First-principles data

With r²SCAN, we obtain for Péligot's salt (KCrO$_{3}$Cl) a size of the Cr NMR quadrupolar coupling C$_{Q}$ of 20.5 MHz, a highest NQR transition frequency for Cr of 10.3 MHz, a zz component of the Cl electric-field-gradient tensor in its principal axis system of 15.6 ×10²¹ V/m², a quadrupole asymmetry parameter for chlorine of 0.09, a size of the Cl NMR quadrupolar coupling C$_{Q}$ of 30.7 MHz and a highest NQR transition frequency for Cl of 15.4 MHz.
With r²SCAN, we obtain for Ca5V3O12Cl (P63/m) a size of the Cl NMR quadrupolar coupling C$_{Q}$ of 1.02 MHz and a highest NQR transition frequency for Cl of 0.508 MHz.
With r²SCAN, we obtain for MgPdAs (P4/nmm) a size of the As NMR quadrupolar coupling C$_{Q}$ of 56.5 MHz and a highest NQR transition frequency for As of 28.2 MHz.
Calculations on NaLiNi$_{2}$F$_{6}$ (R3) with r2SCAN+U yield a size of the Li NMR quadrupolar coupling C$_{Q}$ of 0.057 MHz and a highest NQR transition frequency for Li of 0.029 MHz.
With r²SCAN, we obtain for GaMo$_{4}$Te$_{4}$Se$_{4}$ (F$\bar{4}$3m) a size of the Mo NMR quadrupolar coupling C$_{Q}$ of 1.47 MHz, a highest NQR transition frequency for Mo of 0.420 MHz, a zz component of the Te electric-field-gradient tensor in its principal axis system of 16.4 ×10²¹ V/m², a quadrupole asymmetry parameter for tellurium of 0.04, a zz component of the Se electric-field-gradient tensor in its principal axis system of -9.89 ×10²¹ V/m² and a quadrupole asymmetry parameter for selenium of 0.23.
With r²SCAN, we obtain for Co$_{2}$ZnIn$_{5}$ (P4$_{2}$/m) a size of the Zn NMR quadrupolar coupling C$_{Q}$ of 31.4 MHz and a highest NQR transition frequency for Zn of 9.38 MHz.
With r²SCAN, we obtain for beta-sodium metaaluminate a size of the Al NMR quadrupolar coupling C$_{Q}$ of 0.744 MHz and a highest NQR transition frequency for Al of 0.202 MHz.
With r²SCAN, we obtain for CuInSiS$_{4}$ (I$\bar{4}$) a size of the In NMR quadrupolar coupling C$_{Q}$ of 40.3 MHz, a highest NQR transition frequency for In of 6.72 MHz, a zz component of the Si electric-field-gradient tensor in its principal axis system of 0.50 ×10²¹ V/m², a quadrupole asymmetry parameter for silicon of 0.00, a zz component of the S electric-field-gradient tensor in its principal axis system of -11.3 ×10²¹ V/m² and a quadrupole asymmetry parameter for sulfur of 0.63.
Calculations on SrMgZn$_{2}$Ga$_{2}$ (P$\bar{3}$m1) with r²SCAN yield a size of the Mg NMR quadrupolar coupling C$_{Q}$ of 0.498 MHz, a highest NQR transition frequency for Mg of 0.149 MHz, a zz component of the Zn electric-field-gradient tensor in its principal axis system of 5.26 ×10²¹ V/m², a quadrupole asymmetry parameter for zinc of 0.00, a size of the Zn NMR quadrupolar coupling C$_{Q}$ of 15.5 MHz and a highest NQR transition frequency for Zn of 4.65 MHz.
Calculations on Mg$_{4}$Rh$_{2}$GaAl (P$\bar{6}$m2) with r²SCAN yield a size of the Al NMR quadrupolar coupling C$_{Q}$ of 16.3 MHz and a highest NQR transition frequency for Al of 4.90 MHz.
With r²SCAN, we obtain for Ca6N3HBr2 (P-3m1) a size of the Br NMR quadrupolar coupling C$_{Q}$ of 81.3 MHz and a highest NQR transition frequency for Br of 40.6 MHz.
With r2SCAN+rVV10, we obtain for Na$_{5}$TaS$_{4}$Br$_{2}$ (Amm2) a size of the Br NMR quadrupolar coupling C$_{Q}$ of 39.6 MHz and a highest NQR transition frequency for Br of 20.2 MHz.
Calculations on La$_{2}$PdAu$_{3}$Sn$_{4}$ (P$\bar{4}$m2) with r²SCAN yield a size of the Pd NMR quadrupolar coupling C$_{Q}$ of 46.8 MHz and a highest NQR transition frequency for Pd of 14.1 MHz.
With r²SCAN, we obtain for CaNiCu$_{2}$Ga$_{4}$ (R$\bar{3}$m) a size of the Ni NMR quadrupolar coupling C$_{Q}$ of 3.60 MHz, a highest NQR transition frequency for Ni of 1.80 MHz, a zz component of the Cu electric-field-gradient tensor in its principal axis system of 0.23 ×10²¹ V/m², a quadrupole asymmetry parameter for copper of 0.00, a size of the Cu NMR quadrupolar coupling C$_{Q}$ of 1.22 MHz and a highest NQR transition frequency for Cu of 0.611 MHz.
With r²SCAN, we obtain for Na$_{3}$Ca$_{3}$OsO$_{8}$ (R$\bar{3}$m) a size of the Ca NMR quadrupolar coupling C$_{Q}$ of 6.00 MHz and a highest NQR transition frequency for Ca of 1.20 MHz.
With r²SCAN, we obtain for Sc$_{4}$Ir$_{2}$ZnGa (R$\bar{3}$m) a size of the Ga NMR quadrupolar coupling C$_{Q}$ of 0.357 MHz and a highest NQR transition frequency for Ga of 0.178 MHz.
With r²SCAN, we obtain for VIr$_{3}$Ga$_{2}$ (P4/mmm) a size of the Ga NMR quadrupolar coupling C$_{Q}$ of 9.28 MHz and a highest NQR transition frequency for Ga of 4.64 MHz.
With r²SCAN, we obtain for ScNi$_{2}$Pt (P4/mmm) a size of the Ni NMR quadrupolar coupling C$_{Q}$ of 3.26 MHz and a highest NQR transition frequency for Ni of 1.83 MHz.
With r2SCAN+rVV10, we obtain for Sr$_{2}$MgP$_{2}$ (Ibam) a size of the Mg NMR quadrupolar coupling C$_{Q}$ of 2.82 MHz, a highest NQR transition frequency for Mg of 0.835 MHz, a zz component of the P electric-field-gradient tensor in its principal axis system of 1.37 ×10²¹ V/m² and a quadrupole asymmetry parameter for phosphorus of 0.93.
Calculations on Rb$_{2}$NpO$_{2}$F$_{4}$ (C2/m) with r2SCAN+U yield a size of the O NMR quadrupolar coupling C$_{Q}$ of 1.92 MHz, a highest NQR transition frequency for O of 0.576 MHz, a zz component of the F electric-field-gradient tensor in its principal axis system of -3.89 ×10²¹ V/m² and a quadrupole asymmetry parameter for fluorine of 0.97.
With r2SCAN+U, we obtain for CuMgMn3O8 (C2/m) a size of the Mg NMR quadrupolar coupling C$_{Q}$ of 8.54 MHz and a highest NQR transition frequency for Mg of 2.52 MHz.
With r2SCAN+rVV10, we obtain for Tl$_{3}$MnHf$_{2}$Se$_{6}$ (C2/m) a size of the Hf NMR quadrupolar coupling C$_{Q}$ of 229 MHz and a highest NQR transition frequency for Hf of 49.0 MHz.
Calculations on Sc3CuGa5 (P-62m) with r²SCAN yield a size of the Cu NMR quadrupolar coupling C$_{Q}$ of 0.452 MHz and a highest NQR transition frequency for Cu of 0.226 MHz.
With r²SCAN, we obtain for K$_{2}$SrHfH$_{8}$ (I$\bar{4}$) a size of the Hf NMR quadrupolar coupling C$_{Q}$ of 1711 MHz and a highest NQR transition frequency for Hf of 367 MHz.